Simulation summary

At the r2SCAN+rVV10 level, LaAuTeS in R-3m shows a lattice strain on going from bulk to free-standing monolayer of -0.4 %, a basal spacing of the crystal of 12.00 Å and a minimum interatomic separation between neighbouring layers of 3.66 Å. According to r2SCAN+rVV10, Co2PtTe6 in P-31m has a lattice strain on going from bulk to free-standing monolayer of -4.5 %, a basal spacing of the crystal of 5.40 Å and a minimum interatomic separation between neighbouring layers of 3.44 Å.